Calculated properties

Within r2SCAN, Al₈Re₃Sc (space group No. 191) is found to have a cell volume of 183.0 Å³ and a number of atoms in the cell of 12.
Within MACE-MPA-0 (machine-learned potential), Ge₁₃Si₃ (space group No. 8) is found to have a cell volume of 732.1 Å³ and a number of formula units Z of 2.
Cs2FI (space group P4/mbm) was studied in SevenNet-l3i5 (machine-learned potential), where its volume of the conventional unit cell (8 atoms) equals 359.6 Å³.
Within PBEsol, CrRh2Pt3 (space group Cm) is found to have a cell volume (Z = 2) of 167.3 Å³ and a volume per atom of 13.95 Å³.
Hg₃Mg₃Se₄Te₂ (space group No. 156) was studied in PBEsol, where its cell volume V (Z = 1) equals 353.6 Å³.
Within r2SCAN, GaSc₂Zn (space group No. 225) is found to have a cell volume V of 295.6 Å³ and a number of atoms in the cell of 16.
Within PBE+U, Eu₄Pb₆Rh₇ (space group No. 229) is found to have a cell volume V of 765.3 Å³, a number of formula units Z of 2 and a volume per atom of 22.51 Å³.
Within r2SCAN, As₂BeK₂Rb₂ (space group No. 166) is found to have a cell volume (hexagonal axes, 21 atoms) of 768.8 Å³.